DFT results

At the a fit to the RPA's screening (on r²SCAN's bands) level, monoclinic Li3PS4 (Cm, No. 8) shows a screening wavenumber of 1.20 Å⁻¹.